Calculated properties

- CuMoF6 (P-1), for T = 300 K: r²SCAN+U isochoric heat capacity 2.69 MJ/(m³ K)
- BaBiTaO6 (P-31c), for T = 600 K: r2SCAN meta-GGA isochoric heat capacity 2.33 MJ/(m³ K), cubic forces at classical thermal displacements percent of harmonic 22
- ZnScMo3O8 (Cc), at 600 K: r²SCAN+U isochoric heat capacity 3.17 MJ/(m³ K)
- magnesium cyanamide (MgCN2) (P63/mmc), for T = 300 K: r2SCAN meta-GGA isochoric heat capacity 2.45 MJ/(m³ K)